Simulation summary

r2SCAN run on trigonal intermetallic PtCuNi [#156] (remark: doubtful) finished: magnetic moment = 0.29 μ_B/atom
HSE06 run on 4H-SiC, (Ga(Si)–Mg(Si)) defect complex (remark: shallow levels aren't counted) finished: highest stable charge state q_max = 0 e, minimum stable charge = -3 e
r2SCAN+rVV10 run on a-NbTiSiTeOx (Nb:Ti:Si:Te = 62:20:7:11) (remark: a learned potential made the glass) finished: phonon heat capacity Cv(100 K) in the harmonic approximation = 0.206 J/g·K, phonon heat capacity Cv(150 K) in the harmonic approximation = 0.311 J/g·K, phonon heat capacity Cv(200 K) in the harmonic approximation = 0.393 J/g·K, phonon heat capacity Cv(250 K) in the harmonic approximation = 0.455 J/g·K, phonon heat capacity Cv(300 K) in the harmonic approximation = 0.501 J/g·K, phonon heat capacity Cv(400 K) in the harmonic approximation = 0.563 J/g·K
SevenNet-l3i5 (machine-learned potential) run on trigonal Co2GaGe2 (cobalt gallium germanide) [#164] finished: softest optical mode frequency at q = 0 (negative if unstable) = 103.4 1/cm
HSE06+SOC run on interface of Ga0.625Al0.375N with In0.25Al0.4375Ga0.3125N, pseudomorphic on GaN(10−10) finished: conduction band lineup (In0.25Al0.4375Ga0.3125N measured from Ga0.625Al0.375N) = -0.557 eV, calculated band gap of Ga0.625Al0.375N = 3.82 eV, calculated band gap of In0.25Al0.4375Ga0.3125N = 2.95 eV
HSE06 run on cubic intermetallic Y3Au3Bi4 [#220], Au(Y) (remark: further charges may be stable) finished: E(-/0) - E_VBM = 0.00 eV, E_CBM - E(-/0) = 0.74 eV, E(2-/-) - E_VBM = 0.03 eV, E_CBM - E(2-/-) = 0.72 eV
MACE-MPA-0+D3(BJ) (machine-learned potential) run on rhombohedral ordered ZnSe0.4Te0.6 [#160] finished: ΔEf = -0.48 eV/atom
HSE06 run on AgAlS1.25Te0.75 [#122], substitutionally disordered alloy finished: calculated band gap = 2.13 eV
HSE06 run on alpha-GaN, (Al(Ga)–C(Ga)) defect complex finished: E(+/2+) - E_VBM = 0.20 eV, E_CBM - E(+/2+) = 3.00 eV
r2SCAN+rVV10 run on RaCaMgBi2 [Cmc21] finished: mean atomic volume = 35.9 Å³/atom
r2SCAN run on tetragonal intermetallic Ag5Au4Zn4 [#87] finished: closest Au–Zn contact distance = 2.70 angstrom, closest Ag–Zn contact distance = 2.76 angstrom
HSE06 run on C18H14Cl2N2Pd [C2/c] finished: calculated minimum direct energy gap = 3.65 eV, calculated band-gap energy (incl. SOC) = 3.55 eV
DD-r2SCANH run on tetragonal Cs3NbO4 (cesium niobium oxide) [#121] finished: calculated minimum direct band gap = 6.422 eV
r2SCAN run on tetragonal intermetallic Ba4Sr3Au [#123] finished: ρλ product along the least favorable axis = 177 ×10⁻¹⁶ Ω m², transport spin polarisation = -16 %
r2SCAN+rVV10 run on monoclinic intermetallic RhIrBi6 [#12] finished: plasma energy ħω_p = 1.01 eV, √⟨v_F²⟩ = 4.42 ×10⁵ m/s, resistivity–mean free path product (ρλ) = 237 ×10⁻¹⁶ Ω m², smallest principal plasma frequency = 0.99 eV, ωp,max = 1.05 eV, resistivity scaling figure of merit ρλ for the best axis = 230 ×10⁻¹⁶ Ω m²
HSE06 run on orthorhombic CuSeO4 [#62] finished: electronic dielectric constant = 3.36, index of refraction = 1.83, birefringence Δn = 0.025, normal-incidence reflectivity from ε∞ = 0.086, electronic dipole polarizability = 7.82 Å³ per formula unit
r2SCAN+rVV10 with HSE06 band edges run on Y3GaO6(110)/CaMnO3(001) interface finished: valence band lineup (Y3GaO6 measured from CaMnO3) = -0.15 eV, conduction band lineup (Y3GaO6 measured from CaMnO3) = 3.38 eV
r2SCAN run on ScVSb [Pnma], (100) surface, 10.7 Å film (remark: doubtful) finished: workfunction = 3.15 eV
r2SCAN+SOC run on orthorhombic Cs2Ni3Se4 (cesium nickel selenide) [#69] (remark: The undoped crystal's own electrons and holes change the coefficient by 10 μV/K or more up to 10¹⁸ per cm³ at 600 K and up to 10¹⁹ at 900 K, and the second set's often at heavier doping and lower temperature too. Those values, of which some even have their sign reversed, hang on the gap, and on giving electrons and holes the same relaxation time. r2SCAN usually makes a gap too narrow. HSE06 gives these bands a gap of 1.93 eV) finished: Seebeck coefficient at zero doping and 600 K with 1/τ(E) ∝ DOS(E) = -111 μV K⁻¹, Seebeck coefficient at zero doping and 900 K with 1/τ(E) ∝ DOS(E) = -124 μV K⁻¹
r2SCAN run on monoclinic Zn2Si2SbAs3 [#5] finished: electron Fröhlich parameter αe = 0.070, polaron binding energy for electrons = 2.4 meV, e⁻ polaron eff. mass = 0.14 m0, hole Fröhlich coupling constant = 0.094, polaron binding energy Ep (holes) = 3.1 meV, mean energy of the longitudinal polar phonons = 33 meV
r2SCAN+rVV10 run on Im-3m Fe(110) on P21/c XeF4(10-2) finished: minimum distance across the interface d_min = 1.93 angstrom, potential step due to the interface dipole = -3.34 eV
r2SCAN+U run on SrMo3(BO3)4 [P1] finished: distance to the convex hull = 53 meV/atom, density = 4.53 g/cm3
r2SCAN+rVV10 run on orthorhombic intermetallic Rb2LiAlBi2 [#72] finished: effective electron mass in the c direction = 0.11 m0, conduction-band effective mass along a = 0.12 m0, electron mass parallel to the b-axis = 0.14 m0
rev-vdW-DF2 run on tetragonal intermetallic Zr2TaRh [#123], Hf(Ta), 1 in 8 finished: electronic density of states near the Fermi level (within about 0.4 eV) = 0.905 states/eV per atom
HSE06 run on K2SeS2O6 [P21/c] finished: calculated band gap = 4.41 eV
r2SCAN run on CrPd5Au2 [I4/mmm] finished: closest Cr–Pd contact distance = 2.79 angstrom, closest Pd–Au contact distance = 2.79 angstrom, shortest Pd–Pd distance = 2.79 angstrom
PBEsol run on intermetallic HfAl, (110) surface slab, about 12 Å thick finished: electronic density of states near the Fermi level (within about 0.2 eV) = 0.925 states/eV per atom
r2SCAN run on monoclinic CsTh2P3O12(20-1) surface [#15], terminated by O over O and O, from the bulk band edges finished: surface ionization energy = 7.21 eV
r2SCAN+U run on monoclinic Zn2Cr2O7 (zinc chromium oxide) [#15] finished: mean atomic volume = 12.6 Å³/atom
r2SCAN run on orthorhombic CaLu2O4 (calcium lutetium oxide) [#62] finished: O a-axis RMS displacement at 298 K = 0.088 angstrom, u_rms(O) along b at 298 K = 0.074 angstrom, rms vibrational amplitude of oxygen in the c direction at 298 K = 0.080 angstrom
r2SCAN+U run on Ba2MnF6 [P-3m1], (10-11) surface (remark: perhaps lowered by a distortion) finished: specific surface energy = 0.57 J/m2
r2SCAN run on CuAuAl2O4 [P-6m2], at 300 K finished: median heat-carrier MFP = 41 nm, v_median of heat-carrying phonons = 3.9 km s⁻¹, median relaxation time of heat-carrying phonons = 11 ps